First-principles data

hexagonal Co6MoTi (P-6m2, hexagonal), pressure: 8 GPa
functional: PET-OMat-S (machine-learned potential)
V/N: 11.1 Å^3/atom

trigonal Zr2GeO2 (P-3m1, trigonal)
functional: DFT (r2SCAN)
V/N: 14.9 Å^3/atom

rhombohedral Cd2SiGeO6 (R3, rhombohedral)
functional: DFT (r2SCAN)
V/N: 10.9 Å^3/atom

monoclinic SrNbP2O8 (C2/m, monoclinic)
functional: DFT (r2SCAN)
V/N: 13.7 Å^3/atom

tetragonal Co2ZrLa (P4/mmm, tetragonal)
functional: DFT-PBEsol
V/N: 17.6 Å^3/atom

hexagonal ZnPd2Zr (P63/mmc, hexagonal)
functional: r2SCAN+rVV10
V/N: 16.8 Å^3/atom

hexagonal FeVB (P-62m, hexagonal)
functional: DFT (r2SCAN)
V/N: 9.5 Å^3/atom

rhombohedral GaTa4Te3SeS4 (R3m, rhombohedral)
functional: PET-MAD-S 1.6 (machine-learned potential)
V/N: 24.1 Å^3/atom